DFT results

kesterite CZTS / PBEsol / unit cell volume: 310.5 Å³ / number of atoms in the cell: 16 / volume per atom: 19.41 Å³
Y3TaS7 (Cmcm) / MACE-MPA-0 (machine-learned potential) / unit-cell volume (44 atoms): 1015 Å³
CaSnN2 (Fdd2) / r2SCAN+rVV10 / unit cell volume: 466.2 Å³ / number of formula units Z: 8
Sc3Rh2Ge3 (Cmcm) / r2SCAN / volume of the unit cell (32 atoms): 561.0 Å³ / volume per atom: 17.53 Å³
Na2Ti6O13 (C2/m) / AM05 / unit-cell volume: 511.1 Å³ / number of atoms in the cell: 42
AgS (I41/acd) / PET-OMat-S (machine-learned potential) / conventional cell volume (32 atoms): 643.3 Å³
Rb2Li4Gd4S9 (C2/m) / r2SCAN / conventional cell volume (38 atoms): 889.2 Å³ / volume per atom: 23.40 Å³
W3GaC2 (P63/mmc) / r2SCAN / cell volume V (Z = 2): 148.7 Å³
CaLaPd6 (P-6m2) / r2SCAN / unit-cell volume (8 atoms): 144.4 Å³ / volume per atom: 18.05 Å³
PtIrCu2Al2 (Fmm2) / HSE06 / unit-cell volume: 348.4 Å³ / number of formula units Z: 4 / volume per atom: 14.52 Å³
Cs3(CO3)F (R-3c) / r2SCAN / unit cell volume (hexagonal axes): 1083 Å³ / number of atoms in the cell: 48
Co2Al2Ge (P-3m1) / SCAN / cell volume V: 65.13 Å³ / number of atoms in the cell: 5
Ca2InSn (P4/mmm) / OFR2 / volume of the conventional unit cell (Z = 1): 107.9 Å³
pyrite platinum diphosphide / r2SCAN / unit cell volume: 187.7 Å³ / number of formula units Z: 4
Nb2AsP (Pc) / PBEsol / volume of the unit cell: 130.8 Å³ / number of formula units Z: 2 / volume per atom: 16.34 Å³
HfZrZn2 (P4mm) / LAK / unit-cell volume: 77.04 Å³ / number of formula units Z: 1 / volume per atom: 19.26 Å³
titanium(III) oxide (Ti2O3) (Cmcm) / r2SCAN+U / unit cell volume (Z = 4): 218.8 Å³ / volume per atom: 10.94 Å³
Mg2In2Te5 (P1) / PBE / unit cell volume: 328.0 Å³ / number of formula units Z: 1
TiRu2NiAl2 (P4mm) / r2SCAN / volume of the conventional unit cell (Z = 1): 79.80 Å³
YAuSi (P63mc) / HISS+SOC / unit cell volume: 122.4 Å³ / number of formula units Z: 2 / volume per atom: 20.40 Å³
Sr2HfS4 (Pbam) / r2SCAN / volume of the unit cell: 349.4 Å³ / number of atoms in the cell: 14
Zr3TiFe4H4 (Fmm2) / PBEsol / volume of the conventional unit cell (48 atoms): 512.7 Å³ / volume per atom: 10.68 Å³
CaMg2GaN3 (P63/mmc) / r2SCAN / unit cell volume: 175.8 Å³ / number of formula units Z: 2
alpha-aluminum arsenate / PBE / cell volume: 262.4 Å³ / number of formula units Z: 3